Simulation summary

When orthorhombic Ga4As3Bi (Amm2) is calculated with GFN1-xTB (tight binding), the cell volume V is 438.3 Å³ and the number of formula units Z is 2.
We ran vdW-DF-cx on Ti (Im-3m) and found that its cell volume V (2 atoms) is 33.05 Å³ and its volume per atom is 16.53 Å³.
When wurtzite magnesium telluride is calculated with PBE, the cell volume V (4 atoms) is 139.8 Å³.
We ran r²SCAN-L on trigonal CoCu3Al6 (P3m1) and found that its cell volume V (10 atoms) is 142.1 Å³.
When rhombohedral AlSBr (R3m) is calculated with HSE06+D3, the cell volume V (hexagonal axes) is 228.3 Å³ and the number of formula units Z is 3.
We ran PBEsol on cubic Ba2SrIrO6 (Fm-3m) (remark: not the ground state) and found that its cell volume V is 618.0 Å³, its number of atoms in the cell is 40 and its volume per atom is 15.45 Å³.
When Tl2Ag2SeTe (P-6m2) is calculated with PBEsol, the cell volume V is 160.0 Å³ and the number of atoms in the cell is 6.
When rhombohedral KTlSr2Br6 (R3) is calculated with r2SCAN, the cell volume V (hexagonal axes, Z = 3) is 1170 Å³ and the volume per atom is 39.01 Å³.
We ran PET-OMat-S (machine-learned potential) on orthorhombic FeSbAs (Pmn2_1) and found that its cell volume V (Z = 2) is 106.6 Å³.
When NbRuRhCu (P4mm) is calculated with r²SCAN+D3(BJ), the cell volume V (Z = 1) is 56.06 Å³ and the volume per atom is 14.02 Å³.
When hexagonal Nb4GeC2Sb (P-6m2) is calculated with PBEsol, the cell volume V is 118.4 Å³, the number of formula units Z is 1 and the volume per atom is 14.80 Å³.
We ran r2SCAN on Pt3O4 (Pm-3n) and found that its cell volume V (14 atoms) is 176.2 Å³ and its volume per atom is 12.59 Å³.
We ran PET-OMat-S (machine-learned potential) on h-ScN (P63/mmc) and found that its cell volume V (4 atoms) is 54.47 Å³.
We ran r2SCAN on monoclinic AuHg2GaSe3S (Cm) and found that its cell volume V is 416.4 Å³, its number of formula units Z is 2 and its volume per atom is 26.02 Å³.
When Sc3CoAl3Si2 (P-62m) is calculated with r2SCAN, the cell volume V is 147.7 Å³, the number of formula units Z is 1 and the volume per atom is 16.41 Å³.
We ran r2SCAN on orthorhombic YCoB4 (Pbam) and found that its cell volume V is 228.0 Å³, its number of formula units Z is 4 and its volume per atom is 9.500 Å³.